DFT results

| formula | symmetry | functional | result |
|---|---|---|---|
| BaLuAgSe₃ | Cmcm | r²SCAN+D3(BJ) | unit-cell volume 623.3 Å³; number of atoms in the cell 24 |
| Sr₂ScBiO₆ | R-3 | r2SCAN | unit-cell volume (hexagonal axes) 414.9 Å³; number of atoms in the cell 30; volume per atom 13.83 Å³ |